{"compound": "LiZr₄N₅", "space_group": "I4/m", "method": "DFT (r2SCAN)", "volume of the conventional unit cell [Å³]": 233.6, "number of formula units Z": 2, "volume per atom [Å³]": 11.68}